Calculated properties

CaNiRuAs2 [I-4m2] / r²SCAN / permittivity at 633 nm (ε1): -0.18 / permittivity at 633 nm (ε2): 15
Fm-3m Au(111) on Pnnm FeP2(001) / r2SCAN+rVV10 / shortest distance across: 2.41 Å / interface dipole: 0.337 eV
Ba2ThCd2Sb4 [C2/m] / r2SCAN+rVV10 / electron effective mass: 0.26 m_e
fcc Ir [Fm-3m] / PBEsol / bulk modulus: 388 GPa [measured: bulk modulus 355 GPa (fcc, 300 K)]
CsTmCdTe3 [Cmcm], (011)-oriented surface, Cd termination above Te / r2SCAN+rVV10 (remark: 4f levels left out) / tensile surface stress averaged over directions: 0.1 N/m
rhodium diarsenide [P21/c] / GW (G0W0 from r2SCAN) / quasiparticle weight at valence top: 0.77 / quasiparticle weight at conduction bottom: 0.76
RuS2(100) [Pa-3] covered by PdSe2(001) [Pbca] / r2SCAN+rVV10 / work of separation: 1.34 J/m² / shortest distance across: 2.51 Å / interface dipole: 0.0596 eV
Ba2Au2Sn [C2/c] / r²SCAN / states at the Fermi level: 0.20 per eV per atom